Computed values

Task: estimate the r2SCAN+rVV10 result for NaAg3Si2O6 in Pca21.
Answer: net magnetic moment μ 0.00 Bohr magnetons per atom

Q: What does DFT-r2SCAN give for Ti$_{6}$InSb in Amm2, orthorhombic?
A: The net magnetic moment μ is 0.00 Bohr magnetons per atom.

Task: estimate the DFT-r2SCAN result for Fr2UTe3O12 in R-3m.
Answer: net magnetic moment μ 0.00 Bohr magnetons per atom

Q: What does HSE12s give for VPtGa in Cmcm, orthorhombic (-4.5% uniaxial strain along [010], other dimensions held)?
A: The net magnetic moment μ is 0.00 Bohr magnetons per atom.

Q: What does DFT-r2SCAN give for monoclinic Rb2Ni2US4 in C2/m?
A: The net magnetic moment μ is 0.00 Bohr magnetons per atom.

Task: estimate the DFT-r2SCAN result for Ti$_{6}$SnBi in Amm2, orthorhombic.
Answer: net magnetic moment μ 0.00 Bohr magnetons per atom

Task: estimate the DFT-r2SCAN result for Sc$_{2}$Se in Pnma, orthorhombic.
Answer: net magnetic moment μ 0.09 Bohr magnetons per atom

Q: What does DFT-r2SCAN give for Tl2Si2O5 in R32?
A: The net magnetic moment μ is 0.00 Bohr magnetons per atom.

Q: What does r2SCAN0 give for calcite-type ScBO$_{3}$ in R$\bar{3}$c, rhombohedral?
A: The net magnetic moment μ is 0.00 Bohr magnetons per atom.

Task: estimate the r2SCAN+U result for BaSrFe$_{4}$O$_{8}$ in Imm2, orthorhombic.
Answer: net magnetic moment μ 0.00 Bohr magnetons per atom

Q: What does DFT-PBEsol give for FePd$_{4}$Au in Pmmm, orthorhombic (spins up-down-up-down)?
A: The net magnetic moment μ is 0.00 Bohr magnetons per atom.

Q: What does DFT-r2SCAN give for Cu$_{4}$NiSe$_{4}$ in I$\bar{4}$2m, tetragonal?
A: The net magnetic moment μ is 0.00 Bohr magnetons per atom.

Q: What does DFT-r2SCAN give for Ba6PtZn2 in P21/c?
A: The net magnetic moment μ is 0.01 Bohr magnetons per atom.

Task: estimate the HISS result for MnRh2Al3 in P4/mmm (-1.5% biaxial strain in the (001) plane).
Answer: net magnetic moment μ 0.52 Bohr magnetons per atom

Task: estimate the DFT-r2SCAN result for BaNbS$_{3}$ in P6$_{3}$/mmc, hexagonal.
Answer: net magnetic moment μ 0.00 Bohr magnetons per atom

Task: estimate the DFT-r2SCAN result for NaCa$_{4}$Mg$_{2}$ScS$_{8}$ in C2/m, monoclinic.
Answer: net magnetic moment μ 0.00 Bohr magnetons per atom